[DFT-r2SCAN] ZrSiSe in P4/nmm: ωp = 2.0 eV, square root of the mean-square Fermi velocity = 0.64 ×10⁶ m/s, spin-summed density of states at the Fermi energy = 0.07 per eV per atom, EPC constant λ = 0.08, λtr = 0.08, λtr-weighted median phonon energy = 27 meV
[r2SCAN+U] NiRhTaO6 in P4_2nm, 300 K: median free path ℓ of the phonons that carry heat = 68 nm, median speed of heat-carrying phonons = 3.4 km/s, median relaxation time τ of the heat carriers = 18 ps
[r2SCAN+U] AgTi(SO4)2 in C2/m: NN S–O separation = 1.44 Å, NN Ti–O separation = 2.01 Å, NN Ag–O separation = 2.38 Å
[DFT-r2SCAN] BaMgAu2Ga in I-4m2, (100) slab, slab thickness = 8.9 Å: γ_surf = 0.79 J/m²